Calculations on NaLiMoCl6 (space group P-31c) with hybrid DFT (HSE06) yield a calculated band gap of 1.31 eV.